First-principles data

r2SCAN+SOC gives holes in MgBa₂P₂ in Cmc2₁ a Seebeck coefficient at 900 K (doping 1e+18 per cm³) of 671 μV/K, a Seebeck coefficient at 900 K (doping 1e+19 per cm³) of 482 μV/K, a Seebeck coefficient at 900 K (doping 1e+20 per cm³) of 292 μV/K and a Seebeck coefficient at 900 K (doping 1e+21 per cm³) of 134 μV/K.